Calculated properties

1. Cr2Mo2Te5 [P-1]: r2SCAN+rVV10 unit cell volume (Z = 6) 1320 Å³, volume per atom 24.45 Å³
2. tetragonal Ba$_{2}$SrTi$_{3}$O$_{9}$ [No. 99]: PBE unit cell volume 194.9 Å³, number of formula units Z 1
3. rhombohedral Pb$_{3}$HgSTe$_{3}$ [No. 160]: PBEsol unit cell volume (hexagonal axes) 713.7 Å³, number of atoms in the cell 24
4. In5GaN6 [P3m1]: LDA unit cell volume 172.3 Å³, number of atoms in the cell 12, volume per atom 14.35 Å³
5. triclinic ZnCd$_{2}$S$_{2}$Se [No. 1]: HSE06 unit cell volume 263.0 Å³, number of formula units Z 2
6. trigonal ZrAg$_{5}$O$_{3}$ [No. 157]: AM05 unit cell volume 135.6 Å³, number of formula units Z 1
7. cubic Zr$_{3}$Ni$_{3}$Sb$_{4}$ [No. 220]: r2SCAN+rVV10 unit cell volume (40 atoms) 744.0 Å³
8. monoclinic CuAlSeTe [No. 9]: HSE06 unit cell volume 394.7 Å³, number of atoms in the cell 16
9. rhombohedral MnHgSSe [No. 160]: PET-OMat-S (machine-learned potential) (remark: not the ground state) unit cell volume (hexagonal axes, Z = 3) 315.8 Å³
10. orthorhombic LiSiB$_{6}$ [No. 74]: r2SCAN+rVV10 unit cell volume 569.0 Å³, number of atoms in the cell 64
11. tetragonal Mn$_{2}$PtNi$_{5}$ [No. 123]: AM05 unit cell volume (8 atoms) 91.30 Å³
12. orthorhombic CsYHgO$_{3}$ [No. 63]: r2SCAN+rVV10 unit cell volume (Z = 4) 491.8 Å³, volume per atom 20.49 Å³